DFT results

When BaBr2 (R3m) is calculated with at 0 K, r2SCAN, the maximum clamped Pockels coefficient r^S is 6.89 pm/V, the maximum clamped electro-optic figure of merit n³r is 33.3 pm/V and the maximum clamped n³r/ε (ε along the applied field) is 5.78 pm/V. We ran at 0 K, r2SCAN on NaHTe (R3m) and found that its maximum clamped Pockels coefficient r^S is 3.16 pm/V, its maximum clamped electro-optic figure of merit n³r is 26.4 pm/V and its best-direction ratio of clamped n³r to the dielectric constant along the field is 3.31 pm/V. We ran at 0 K, r2SCAN on NbNa₂KO₄ (No. 121) and found that its maximum clamped Pockels coefficient r^S is 1.60 pm/V, its maximum clamped n³r/ε (ε along the applied field) is 0.84 pm/V and its clamped (n³r)_max is 7.1 pm/V. We ran at 0 K, r2SCAN on VTlO₂F₂ (No. 4) and found that its maximum clamped Pockels coefficient r^S is 170.91 pm/V, its maximum clamped electro-optic figure of merit n³r is 1967.3 pm/V and its best-direction ratio of clamped n³r to the dielectric constant along the field is 35.69 pm/V. We ran at 0 K, r2SCAN on WYN₃ (No. 161) and found that its maximum clamped Pockels coefficient r^S is 16.64 pm/V, its maximum clamped electro-optic figure of merit n³r is 546.2 pm/V and its best-direction ratio of clamped n³r to the dielectric constant along the field is 15.11 pm/V. We ran at 0 K, r2SCAN on Cs₃GeI₃Br₂ (No. 38) and found that its maximum clamped Pockels coefficient r^S is 31.25 pm/V, its maximum clamped electro-optic figure of merit n³r is 206.0 pm/V and its maximum clamped n³r/ε (ε along the applied field) is 24.71 pm/V. We ran at 0 K, r2SCAN on boron nitride (No. 187) and found that its maximum clamped Pockels coefficient r^S is 4.51 pm/V, its maximum clamped electro-optic figure of merit n³r is 37.0 pm/V and its best-direction ratio of clamped n³r to the dielectric constant along the field is 6.65 pm/V. When W₃O₁₂B₂ (No. 1) is calculated with at 0 K, r2SCAN, the maximum clamped Pockels coefficient r^S is 60.04 pm/V, the clamped (n³r)_max is 552.9 pm/V and the maximum clamped n³r/ε (ε along the applied field) is 22.55 pm/V. When VAg₂LiO₄ (No. 121) is calculated with at 0 K, r2SCAN, the maximum clamped Pockels coefficient r^S is 5.04 pm/V, the clamped (n³r)_max is 54.0 pm/V and the maximum clamped n³r/ε (ε along the applied field) is 3.35 pm/V. When PbZnBO₃I (No. 143) is calculated with at 0 K, r2SCAN, the maximum clamped Pockels coefficient r^S is 10.48 pm/V, the clamped (n³r)_max is 70.9 pm/V and the maximum clamped n³r/ε (ε along the applied field) is 9.17 pm/V. When GaMgCl₃ (No. 160) is calculated with at 0 K, r2SCAN+rVV10, the maximum clamped Pockels coefficient r^S is 16.22 pm/V, the clamped (n³r)_max is 103.4 pm/V and the maximum clamped n³r/ε (ε along the applied field) is 6.24 pm/V. When KBiP2S6 (P21) is calculated with at 0 K, r2SCAN+rVV10, the maximum clamped Pockels coefficient r^S is 27.47 pm/V, the clamped (n³r)_max is 448.4 pm/V and the maximum clamped n³r/ε (ε along the applied field) is 17.35 pm/V. We ran at 0 K, r2SCAN+rVV10 on Te₂SeO₇ (No. 31) and found that its maximum clamped Pockels coefficient r^S is 6.58 pm/V, its maximum clamped electro-optic figure of merit n³r is 52.9 pm/V and its best-direction ratio of clamped n³r to the dielectric constant along the field is 3.49 pm/V. When RbHIBr (No. 160) is calculated with at 0 K, r2SCAN+rVV10, the maximum clamped Pockels coefficient r^S is 11.97 pm/V, the maximum clamped electro-optic figure of merit n³r is 60.9 pm/V and the best-direction ratio of clamped n³r to the dielectric constant along the field is 5.69 pm/V. We ran at 0 K, r2SCAN+rVV10 on MgSiTe₅ (No. 82) and found that its maximum clamped Pockels coefficient r^S is 2.12 pm/V, its maximum clamped electro-optic figure of merit n³r is 74.7 pm/V and its best-direction ratio of clamped n³r to the dielectric constant along the field is 5.57 pm/V. When cadmium indium selenide (No. 111) is calculated with at 0 K, r2SCAN+rVV10, the maximum clamped Pockels coefficient r^S is 4.73 pm/V, the clamped (n³r)_max is 82.1 pm/V and the maximum clamped n³r/ε (ε along the applied field) is 7.99 pm/V. When lithium azide (No. 119) is calculated with at 0 K, r2SCAN, the maximum clamped Pockels coefficient r^S is 4.25 pm/V, the maximum clamped electro-optic figure of merit n³r is 17.2 pm/V and the best-direction ratio of clamped n³r to the dielectric constant along the field is 5.01 pm/V. When Hg₂SiTe₄ (No. 82) is calculated with at 0 K, r2SCAN+rVV10, the maximum clamped Pockels coefficient r^S is 10.37 pm/V, the maximum clamped electro-optic figure of merit n³r is 411.9 pm/V and the best-direction ratio of clamped n³r to the dielectric constant along the field is 22.89 pm/V. We ran at 0 K, r2SCAN on TcNb₃Cs₂O₁₂ (No. 160) and found that its maximum clamped Pockels coefficient r^S is 40.95 pm/V, its maximum clamped electro-optic figure of merit n³r is 457.1 pm/V and its maximum clamped n³r/ε (ε along the applied field) is 10.18 pm/V. We ran at 0 K, r2SCAN on SnLaO₂Cl (No. 107) and found that its maximum clamped Pockels coefficient r^S is 5.80 pm/V, its maximum clamped electro-optic figure of merit n³r is 58.2 pm/V and its maximum clamped n³r/ε (ε along the applied field) is 6.28 pm/V. When lithium zinc phosphide (No. 216) is calculated with at 0 K, r2SCAN, the maximum clamped Pockels coefficient r^S is 4.35 pm/V, the maximum clamped electro-optic figure of merit n³r is 113.0 pm/V and the best-direction ratio of clamped n³r to the dielectric constant along the field is 7.97 pm/V.